DFT results

crystal	functional	Si(2p) core-electron binding energy shift at the right atom [eV]
FSi–Si(SH) dimer structure	VASP (PBE, initial state)	0.32
surface with F–Si(NH)–NH–Si–F dimers under +0.5% applied strain	VASP (PBE, initial state)	0.89
surface with F–Si(NH)–CH2–Si–F dimers under +0.5% applied strain	VASP (PBE, initial state)	0.69